trigonal AlSCl (P3m1, No. 156) | r²SCAN+D3(BJ) | cell volume V (Z = 1) 69.61 Å³
tetragonal Sc4N (P4/mmm, No. 123) | r²SCAN | cell volume V (Z = 1) 96.40 Å³
tetragonal Ti2WNbRu4 (P4/mmm, No. 123) | rev-vdW-DF2 | cell volume V 119.0 Å³ | number of formula units Z 1
Mg3V2O8 (Cmce) | r²SCAN+rVV10 | cell volume V 566.3 Å³ | number of atoms in the cell 52
hexagonal MgNi2In (P63/mmc, No. 194) | MS-PBEl | cell volume V 120.7 Å³ | number of formula units Z 2
rhombohedral KCN (R3m, No. 160) | LDA | cell volume V (hexagonal axes, Z = 3) 154.8 Å³
monoclinic BaAuTeF (P21/m, No. 11) | r²SCAN+rVV10 | cell volume V 192.2 Å³ | number of atoms in the cell 8
monoclinic BaCaTi2O6 (C2/c, No. 15) | HSE06 | cell volume V 624.8 Å³ | number of atoms in the cell 40
hexagonal RhCo (P-6m2, No. 187) | PBEsol | cell volume V (2 atoms) 24.55 Å³
rhombohedral GeSb2Te4 (R3m, No. 160) | LDA | cell volume V (hexagonal axes, Z = 3) 626.2 Å³
gamma-InSe (R3m) | PBE+D3(BJ) | cell volume V (hexagonal axes, Z = 6) 351.9 Å³
tetragonal HfTiCu3 (P4/nmm, No. 129) | MACE-MPA-0 (machine-learned potential) | cell volume V 148.9 Å³ | number of atoms in the cell 10
tetragonal Fe4Ni5 (I4/mmm, No. 139) | PBEsol | cell volume V (18 atoms) 194.2 Å³
orthorhombic Cd2ZnSeTe2 (Imm2, No. 44) | PET-OMAD-S (machine-learned potential) | cell volume V (Z = 2) 359.8 Å³
anticotunnite Na2S | r²SCAN | cell volume V 253.4 Å³ | number of formula units Z 4
rhombohedral NaLiTaNbO6 (R3, No. 146) | RPBE | cell volume V (hexagonal axes) 386.9 Å³ | number of atoms in the cell 30